Computed values

Zn5AuCu (Imma) by r2SCAN → ratio of absorption cross-section to particle volume for a small sphere suspended in water at wavelengths of 400 to 700 nm 11 μm²/μm³, ratio of absorption cross-section to particle volume for a small sphere suspended in water at wavelengths of 700 to 1350 nm 3.4 μm²/μm³
Ag7Rh (Fm-3m) by r2SCAN → ratio of absorption cross-section to particle volume for a small sphere suspended in water at wavelengths of 400 to 700 nm 21 μm²/μm³, ratio of absorption cross-section to particle volume for a small sphere suspended in water at wavelengths of 700 to 1350 nm 3.6 μm²/μm³
Sr3P (R-3m) by r2SCAN+rVV10 → ratio of absorption cross-section to particle volume for a small sphere suspended in water at wavelengths of 400 to 700 nm 27 μm²/μm³, ratio of absorption cross-section to particle volume for a small sphere suspended in water at wavelengths of 700 to 1350 nm 18 μm²/μm³
Zn2AgPt9 (P4/mmm) by r2SCAN → ratio of absorption cross-section to particle volume for a small sphere suspended in water at wavelengths of 400 to 700 nm 15 μm²/μm³, ratio of absorption cross-section to particle volume for a small sphere suspended in water at wavelengths of 700 to 1350 nm 2.9 μm²/μm³
ZnAu6Hf2 (C2/m) by r2SCAN → ratio of absorption cross-section to particle volume for a small sphere suspended in water at wavelengths of 400 to 700 nm 14 μm²/μm³, ratio of absorption cross-section to particle volume for a small sphere suspended in water at wavelengths of 700 to 1350 nm 5.9 μm²/μm³
HoCd (Pm-3m) by r2SCAN → ratio of absorption cross-section to particle volume for a small sphere suspended in water at wavelengths of 400 to 700 nm 18 μm²/μm³, ratio of absorption cross-section to particle volume for a small sphere suspended in water at wavelengths of 700 to 1350 nm 6.3 μm²/μm³
Pt4SrB (P6/mmm) by r2SCAN → ratio of absorption cross-section to particle volume for a small sphere suspended in water at wavelengths of 400 to 700 nm 17 μm²/μm³, ratio of absorption cross-section to particle volume for a small sphere suspended in water at wavelengths of 700 to 1350 nm 4.8 μm²/μm³
SrScRuO6 (P312) by r2SCAN → ratio of absorption cross-section to particle volume for a small sphere suspended in water at wavelengths of 400 to 700 nm 26 μm²/μm³, ratio of absorption cross-section to particle volume for a small sphere suspended in water at wavelengths of 700 to 1350 nm 2.6 μm²/μm³
Rh4Ge3As (Pm) by r2SCAN → ratio of absorption cross-section to particle volume for a small sphere suspended in water at wavelengths of 400 to 700 nm 11 μm²/μm³, ratio of absorption cross-section to particle volume for a small sphere suspended in water at wavelengths of 700 to 1350 nm 3.6 μm²/μm³
ordered TaW0.8Mo0.2 (P4/mmm) by r2SCAN → ratio of absorption cross-section to particle volume for a small sphere suspended in water at wavelengths of 400 to 700 nm 14 μm²/μm³, ratio of absorption cross-section to particle volume for a small sphere suspended in water at wavelengths of 700 to 1350 nm 4.5 μm²/μm³
Al6GaZn5 (P2/m) by r2SCAN → ratio of absorption cross-section to particle volume for a small sphere suspended in water at wavelengths of 400 to 700 nm 4.3 μm²/μm³, ratio of absorption cross-section to particle volume for a small sphere suspended in water at wavelengths of 700 to 1350 nm 1.0 μm²/μm³
GaInMg2La (I4mm) by r2SCAN → ratio of absorption cross-section to particle volume for a small sphere suspended in water at wavelengths of 400 to 700 nm 17 μm²/μm³, ratio of absorption cross-section to particle volume for a small sphere suspended in water at wavelengths of 700 to 1350 nm 5.0 μm²/μm³
Ir2YCaGe4 (Immm) by r2SCAN → ratio of absorption cross-section to particle volume for a small sphere suspended in water at wavelengths of 400 to 700 nm 15 μm²/μm³, ratio of absorption cross-section to particle volume for a small sphere suspended in water at wavelengths of 700 to 1350 nm 7.0 μm²/μm³
cuprokalininite (Cr2CuS4) by r2SCAN → ratio of absorption cross-section to particle volume for a small sphere suspended in water at wavelengths of 400 to 700 nm 10 μm²/μm³, ratio of absorption cross-section to particle volume for a small sphere suspended in water at wavelengths of 700 to 1350 nm 7.2 μm²/μm³
AgSc2YN (P4/mmm) by r2SCAN → ratio of absorption cross-section to particle volume for a small sphere suspended in water at wavelengths of 400 to 700 nm 18 μm²/μm³, ratio of absorption cross-section to particle volume for a small sphere suspended in water at wavelengths of 700 to 1350 nm 7.7 μm²/μm³
GaNiCoCr (F-43m) by r2SCAN → ratio of absorption cross-section to particle volume for a small sphere suspended in water at wavelengths of 400 to 700 nm 12 μm²/μm³, ratio of absorption cross-section to particle volume for a small sphere suspended in water at wavelengths of 700 to 1350 nm 3.5 μm²/μm³